First-principles data

With DFT (r2SCAN), we obtain for monoclinic Ca2Fe2Ge2C [C2/m] a K0 of 74 GPa. Calculations on Pt3Se4 [R-3m] with r²SCAN+rVV10 yield a K0 of 68 GPa. With DFT (r2SCAN), we obtain for Ca3PN [Pm-3m] a K0 of 69 GPa. Calculations on tetragonal Sc2Ru [I4/mmm] with DFT (r2SCAN) yield a K0 of 87 GPa. Calculations on Hf2VB2 [P4/mbm] with DFT (r2SCAN) yield a K0 of 186 GPa. Calculations on Y3Pt2ZnIn3 [P-62m] with DFT (r2SCAN) yield a K0 of 96 GPa. Calculations on SrLaAg2P2 [P-3m1] with PET-MAD-S 1.6 (machine-learned potential) yield a K0 of 64 GPa. With DFT (r2SCAN), we obtain for monoclinic Na2HPO4 [P21/c] a K0 of 49 GPa. With DFT (r2SCAN), we obtain for monoclinic LaCu2O4 [C2/m] a K0 of 87 GPa. With DFT (r2SCAN), we obtain for rhombohedral Cr3Fe2Si2 [R3m] a K0 of 161 GPa. With MACE-MPA-0 (machine-learned potential), we obtain for tetragonal CaAuIn3 [I4mm] a K0 of 46 GPa. With DFT (r2SCAN), we obtain for Zn2(SeO3)F2 [Pnma] a K0 of 81 GPa. With hybrid DFT (HSE06), we obtain for PtAuAl [Cmme] (2 + 2 superlattice) a K0 of 168 GPa. Calculations on orthorhombic BaLa2O4 [Cmcm] with DFT (r2SCAN) yield a K0 of 99 GPa. With DFT (r2SCAN), we obtain for NiAs-type MnSe a K0 of 70 GPa. Calculations on monoclinic Mg8RhAu2 [C2/m] with DFT (r2SCAN) yield a K0 of 64 GPa.